Simulation summary

r2SCAN+SOC predicts that positive charge carriers (holes) in Ba4Nb2O9 [P63/m, hexagonal] (remark: The holes are so heavy that they may hop rather than move in bands, which the calculation assumes) has a highest power factor over relaxation time (300 K) of 10 ×10¹⁰ W/(m K² s), a highest power factor over relaxation time (600 K) of 11 ×10¹⁰ W/(m K² s) and a highest power factor over relaxation time (900 K) of 11 ×10¹⁰ W/(m K² s).
HSE06+SOC gives electrons in Ba2InAlO5 [P63/mmc] a highest power factor over relaxation time (300 K) of 2.9 ×10¹⁰ W/(m K² s), a highest power factor over relaxation time (600 K) of 7.5 ×10¹⁰ W/(m K² s) and a highest power factor over relaxation time (900 K) of 12 ×10¹⁰ W/(m K² s).
HSE06+SOC predicts that conduction-band electrons in Mg4B6O13 [I-43m, cubic] has a highest power factor over relaxation time (300 K) of 3.2 ×10¹⁰ W/(m K² s), a highest power factor over relaxation time (600 K) of 8.7 ×10¹⁰ W/(m K² s) and a highest power factor over relaxation time (900 K) of 15 ×10¹⁰ W/(m K² s).
r2SCAN+SOC predicts that conduction-band electrons in AgIn2SbTe2 [Cmc21, orthorhombic] (remark: The undoped crystal's own electrons and holes change the coefficient by 10 μV/K or more up to 10¹⁸ per cm³ at 600 K and up to 10¹⁹ at 900 K, and the second set's often at heavier doping and lower temperature too. Those values hang on the gap, and on giving electrons and holes the same relaxation time. r2SCAN usually makes a gap too narrow. HSE06 gives these bands a gap of 0.35 eV) has a highest power factor over relaxation time (with a coefficient of at least 100 microvolt per K, 300 K) of 1.1 ×10¹⁰ W/(m K² s).
HSE06+SOC predicts that conduction-band electrons in MgHg2CdSe4 [I-42m, tetragonal] has a highest power factor over relaxation time (300 K) of 1.2 ×10¹⁰ W/(m K² s), a highest power factor over relaxation time (600 K) of 3.4 ×10¹⁰ W/(m K² s) and a highest power factor over relaxation time (900 K) of 6.1 ×10¹⁰ W/(m K² s).
HSE06+SOC gives positive charge carriers (holes) in CaCuSb [P63/mmc, hexagonal] a highest power factor over relaxation time (with a coefficient of at least 100 microvolt per K, 300 K) of 1.7 ×10¹⁰ W/(m K² s).
r2SCAN+SOC predicts that conduction-band electrons in indium trifluoride [R-3c, rhombohedral] has a highest power factor over relaxation time (300 K) of 3.0 ×10¹⁰ W/(m K² s), a highest power factor over relaxation time (600 K) of 8.3 ×10¹⁰ W/(m K² s) and a highest power factor over relaxation time (900 K) of 15 ×10¹⁰ W/(m K² s).
r2SCAN+SOC gives positive charge carriers (holes) in BaAg2GeS4 [I-42m, tetragonal] a highest power factor over relaxation time (with a coefficient of at least 100 microvolt per K, 300 K) of 3.2 ×10¹⁰ W/(m K² s), a highest power factor over relaxation time (with a coefficient of at least 100 microvolt per K, 600 K) of 9.0 ×10¹⁰ W/(m K² s) and a highest power factor over relaxation time (with a coefficient of at least 100 microvolt per K, 900 K) of 25 ×10¹⁰ W/(m K² s).
HSE06+SOC predicts that positive charge carriers (holes) in SrLa2HfO6 [R3, rhombohedral] has a highest power factor over relaxation time (300 K) of 21 ×10¹⁰ W/(m K² s), a highest power factor over relaxation time (600 K) of 27 ×10¹⁰ W/(m K² s) and a highest power factor over relaxation time (900 K) of 27 ×10¹⁰ W/(m K² s).
HSE06+SOC predicts that positive charge carriers (holes) in Hg4Te3Se [Pmn21, orthorhombic] has a highest power factor over relaxation time (with a coefficient of at least 100 microvolt per K, 300 K) of 3.3 ×10¹⁰ W/(m K² s).
r2SCAN+SOC gives positive charge carriers (holes) in tetragonal zirconium oxide sulfide [P4/nmm, tetragonal] a highest power factor over relaxation time (300 K) of 7.0 ×10¹⁰ W/(m K² s), a highest power factor over relaxation time (600 K) of 20 ×10¹⁰ W/(m K² s) and a highest power factor over relaxation time (900 K) of 34 ×10¹⁰ W/(m K² s).
r2SCAN+SOC predicts that conduction-band electrons in SrSn3Te4 [P4/mmm, tetragonal] (remark: The undoped crystal's own electrons and holes change the coefficient by 10 μV/K or more up to 10¹⁹ per cm³ at 600 K and up to 10¹⁹ at 900 K, and the second set's often at heavier doping and lower temperature too. Those values, of which some even have their sign reversed, hang on the gap, and on giving electrons and holes the same relaxation time. r2SCAN usually makes a gap too narrow. HSE06 gives these bands a gap of 0.29 eV) has a highest power factor over relaxation time (with a coefficient of at least 100 microvolt per K, 300 K) of 3.5 ×10¹⁰ W/(m K² s).
r2SCAN+SOC gives conduction-band electrons in Lu3BiO3 [C2/m, monoclinic] (remark: The undoped crystal's own electrons and holes change the coefficient by 10 μV/K or more up to 10¹⁹ per cm³ at 300 K, up to 10²⁰ at 600 K and up to 10²¹ at 900 K, and the second set's often at heavier doping and lower temperature too. Those values, of which some even have their sign reversed, hang on the gap, and on giving electrons and holes the same relaxation time. r2SCAN usually makes a gap too narrow. HSE06 gives these bands a gap of 0.48 eV) a highest power factor over relaxation time (300 K) of 12 ×10¹⁰ W/(m K² s), a highest power factor over relaxation time (600 K) of 17 ×10¹⁰ W/(m K² s) and a highest power factor over relaxation time (900 K) of 16 ×10¹⁰ W/(m K² s).
HSE06+SOC predicts that holes in SiO2 [Fd-3m] has a highest power factor over relaxation time (300 K) of 42 ×10¹⁰ W/(m K² s), a highest power factor over relaxation time (600 K) of 69 ×10¹⁰ W/(m K² s) and a highest power factor over relaxation time (900 K) of 84 ×10¹⁰ W/(m K² s).